With r²SCAN+rVV10, we obtain for LiO3Pa in R3c, no. 161 a cell volume (hexagonal axes) of 389.7 Å³ and a number of atoms in the cell of 30.
With r2SCAN, we obtain for In4Se8Sn in R3m, no. 160 a cell volume (hexagonal axes) of 1069 Å³, a number of atoms in the cell of 39 and a volume per atom of 27.41 Å³.
With PET-OMat-S (machine-learned potential), we obtain for CoRuW in Imm2, no. 44 a cell volume (Z = 2) of 81.53 Å³.
Calculations on Hf10N20Y9 in P-1, no. 2 with r2SCAN yield a cell volume of 511.3 Å³ and a number of formula units Z of 1.
Calculations on C12Th in Fm-3m, no. 225 with r2SCAN yield a cell volume of 388.7 Å³, a number of formula units Z of 4 and a volume per atom of 7.475 Å³.
Calculations on O12Sc4Ti2Zr in R-3, no. 148 with SevenNet-0+D3(BJ) (machine-learned potential) yield a cell volume (hexagonal axes) of 645.5 Å³ and a number of atoms in the cell of 57.
Calculations on Cl6Li2Pd in C2/m, no. 12 with vdW-DF-cx yield a cell volume (Z = 2) of 418.7 Å³ and a volume per atom of 23.26 Å³.
Calculations on L21 AlNbRu2 with r²SCAN+rVV10 yield a cell volume of 232.1 Å³ and a number of atoms in the cell of 16.
Calculations on HfS6SnTi in Cm, no. 8 with rev-vdW-DF2 yield a cell volume of 388.0 Å³ and a number of formula units Z of 2.
Calculations on rhombohedral KNbO3 in R3m, no. 160 with MACE-MPA-0 (machine-learned potential) yield a cell volume (hexagonal axes) of 205.9 Å³, a number of atoms in the cell of 15 and a volume per atom of 13.72 Å³.
Calculations on Zr3Ti2CSb3 in P63/mcm with r2SCAN yield a cell volume (Z = 2) of 333.2 Å³.
With SevenNet-0 (machine-learned potential), we obtain for CrTaC2 in R-3m a cell volume (hexagonal axes) of 120.4 Å³ and a number of atoms in the cell of 12.